Computed values

Cs₂Cu₂NpSe₄ (space group C2/m) was studied in r2SCAN+rVV10, where its cell volume (Z = 2) equals 492.3 Å³ and its volume per atom equals 27.35 Å³.
delafossite CuRhO₂ (space group R3̄m) was studied in DFT (PBEsol), where its unit-cell volume (hexagonal axes, 12 atoms) equals 138.5 Å³.
Ba₂BiInSe₅ (space group Cmc2₁) was studied in rVV10, where its unit-cell volume equals 1135 Å³ and its number of formula units Z equals 4.
Within r2SCAN+U+rVV10, groutite (MnO(OH)) is found to have a volume of the conventional unit cell of 139.4 Å³ and a number of atoms in the cell of 16.
Within DFT (PBEsol), Li₂Sr₂MoN₄ (space group P1̄) is found to have a volume of the conventional unit cell of 316.3 Å³ and a number of formula units Z of 2.
LaYNi₁₀ (space group Pmmm) was studied in DFT (r2SCAN), where its unit cell volume equals 163.4 Å³ and its number of formula units Z equals 1.
rock salt SrS was studied in r2SCAN0, where its volume of the conventional unit cell (8 atoms) equals 219.5 Å³ and its volume per atom equals 27.44 Å³.
LaHoH₂I₄ (space group P6̄m2) was studied in r2SCAN+rVV10, where its unit cell volume (8 atoms) equals 223.7 Å³ and its volume per atom equals 27.96 Å³.
Within r2SCAN+D3(BJ)-ATM, BaSr2Al2MoO9 (space group P-3m1) is found to have a cell volume of 173.7 Å³ and a number of formula units Z of 1.
Within r2SCAN-L, Bf-TiB is found to have a unit cell volume (8 atoms) of 84.60 Å³ and a volume per atom of 10.58 Å³.
Within DFT (PBEsol), Ca₂BiNbO₆ (space group Amm2) is found to have a cell volume V of 417.3 Å³ and a number of formula units Z of 2.
Within DFT-LDA, YGa₂AlN₄ (space group I4̄) is found to have a conventional cell volume of 197.0 Å³ and a number of atoms in the cell of 16.